With DFT-LDA, we obtain for Sn5GeC4 (Imm2) a unit-cell volume of 346.6 Å³ and a number of formula units Z of 2.
With r²SCAN, we obtain for rutile VO₂ a unit-cell volume (Z = 2) of 58.32 Å³.
Calculations on AlN with WC yield a unit-cell volume of 41.88 Å³ and a number of atoms in the cell of 4.
With PET-OMat-S (machine-learned potential), we obtain for Hg₂MgN₂ (I4/mcm) a unit-cell volume of 353.9 Å³ and a number of atoms in the cell of 20.
Calculations on n = 2 Ruddlesden–Popper Ti₂Sr₃O₇ with MACE-MPA-0+D3(BJ) (machine-learned potential) yield a unit-cell volume of 311.8 Å³ and a number of formula units Z of 2.
With PET-MAD-S 1.6+D3(BJ) (machine-learned potential), we obtain for ScAlN2 (P-4m2) a unit-cell volume of 48.96 Å³ and a number of formula units Z of 1.
With revTPSS, we obtain for Au a unit-cell volume of 68.18 Å³, a number of atoms in the cell of 4 and a volume per atom of 17.04 Å³.
With r²SCAN, we obtain for Ba2SrFe2O6 (I4/mmm) a unit-cell volume (Z = 2) of 325.4 Å³.
Calculations on MoNpBa₂O₆ (I4/m) with r²SCAN+U yield a unit-cell volume of 304.8 Å³ and a number of formula units Z of 2.
With r²SCAN+rVV10, we obtain for AcBiO2Te (Cmcm) a unit-cell volume of 445.6 Å³ and a number of atoms in the cell of 20.
With r²SCAN, we obtain for Ru₃TmB₂ (P6/mmm) a unit-cell volume of 77.28 Å³ and a number of formula units Z of 1.
With GGA-PBEsol, we obtain for Ta₂HfC₂ (C2/m) a unit-cell volume (Z = 2) of 134.5 Å³.
With r²SCAN, we obtain for HfTiAu (P4/nmm) a unit-cell volume of 112.3 Å³ and a number of atoms in the cell of 6.
With GGA-PBE, we obtain for spinel CdLu₂S₄ a unit-cell volume (Z = 8) of 1375 Å³.
With GGA-PBEsol, we obtain for PbGe₄Se₂Te₃ (Cm) a unit-cell volume (20 atoms) of 511.7 Å³.
Calculations on Fe₂Mn₂NaKAs₄ (Cmm2) with GGA-PBEsol yield a unit-cell volume of 365.9 Å³ and a number of atoms in the cell of 20.
Calculations on Pt₃Co (Pm3̄m) with r²SCAN yield a unit-cell volume (Z = 1) of 57.97 Å³.
Calculations on Sn₂Pt₃PdGd₂ (P3m1) with r²SCAN yield a unit-cell volume of 163.9 Å³, a number of formula units Z of 1 and a volume per atom of 20.49 Å³.
Calculations on ZnMgSi₂O₆ (Cm) with GGA-PBE yield a unit-cell volume (20 atoms) of 210.8 Å³.
With r²SCAN, we obtain for Ni₂BaS₄ (P2₁/m) a unit-cell volume (Z = 2) of 285.0 Å³ and a volume per atom of 20.36 Å³.
With r²SCAN, we obtain for AuCr2Se4 (Fd-3m) a unit-cell volume (Z = 8) of 1201 Å³.
Calculations on ZrSi2-type HfGe₂ with GGA-PBE yield a unit-cell volume of 219.9 Å³, a number of atoms in the cell of 12 and a volume per atom of 18.33 Å³.
With r²SCAN, we obtain for G-phase Fe₁₆Nb₆Si₇ a unit-cell volume (Z = 4) of 1473 Å³.
Calculations on V₃Nb₆O₁₁ (C2/m) with r²SCAN+U yield a unit-cell volume of 469.6 Å³ and a number of formula units Z of 2.
Calculations on GaIn₇Te₃Se₅ (P3m1) with HSE06+D3 yield a unit-cell volume of 509.7 Å³ and a number of formula units Z of 1.
With r²SCAN, we obtain for Ga₂Mo₅C₃ (R3̄m) a unit-cell volume (hexagonal axes, Z = 3) of 382.1 Å³ and a volume per atom of 12.74 Å³.
With r²SCAN+rVV10, we obtain for C₁₆H₁₁F₃N₂O₃ (P1̄) a unit-cell volume of 681.8 Å³ and a number of formula units Z of 2.
With GGA-PBEsol, we obtain for AgAlSe2 (P-4m2) a unit-cell volume (Z = 1) of 96.21 Å³.
Calculations on Rh3Sn (I4/mmm) with HISS yield a unit-cell volume (Z = 2) of 118.1 Å³.
Calculations on SnNbZr (I4/mmm) with r²SCAN+D3(BJ)-ATM yield a unit-cell volume (12 atoms) of 252.2 Å³.
With r²SCAN+rVV10, we obtain for Li₅SbS (I4₁md) a unit-cell volume of 471.8 Å³ and a number of formula units Z of 4.
Calculations on Bi₂CeLi₃ (C2/m) with PET-OMat-S (machine-learned potential) yield a unit-cell volume of 290.5 Å³, a number of atoms in the cell of 12 and a volume per atom of 24.21 Å³.